First-principles data

With rSCAN, we obtain for fluorite-type CoSi2 [Fm-3m] a volume of the unit cell (Z = 4) of 151.0 Å³.

With rVV10, we obtain for HfO6SnSr2 [P4/mmm] a unit-cell volume (Z = 1) of 141.6 Å³.

Calculations on Ti2SSeTe2 [P3m1] with DFT (LDA) yield a volume of the unit cell of 131.4 Å³ and a number of formula units Z of 1.

Calculations on BiLaRh [Pnma] with r2SCAN+rVV10 yield a conventional cell volume of 292.1 Å³ and a number of formula units Z of 4.

With r2SCAN+U, we obtain for AlO4V [C2221] a unit cell volume of 476.9 Å³, a number of atoms in the cell of 24 and a volume per atom of 19.87 Å³.

With DFT (r2SCAN), we obtain for Cu3Au-type Ir3Ta a unit cell volume of 59.55 Å³ and a number of atoms in the cell of 4.

With PET-MAD-S 1.6 (machine-learned potential), we obtain for zinc-blende SiGe [F-43m] a unit-cell volume (8 atoms) of 171.3 Å³ and a volume per atom of 21.41 Å³.

Calculations on Br3CsIn [Imm2] with DFT (r2SCAN) yield a volume of the conventional unit cell (Z = 4) of 899.2 Å³.

Calculations on monoclinic O49W18 with DFT (PBE) yield a unit cell volume of 904.5 Å³, a number of atoms in the cell of 67 and a volume per atom of 13.50 Å³.

Calculations on Ge3Si2Sn [Cc] with PET-OMAD-S (machine-learned potential) yield a cell volume (24 atoms) of 560.0 Å³ and a volume per atom of 23.33 Å³.

Calculations on BiMnRu2 [Immm] with HSE12s yield a unit cell volume (Z = 2) of 126.5 Å³ and a volume per atom of 15.81 Å³.

With BEEF-vdW, we obtain for AgAlSnTe4 [I-4] a volume of the unit cell of 496.3 Å³ and a number of atoms in the cell of 14.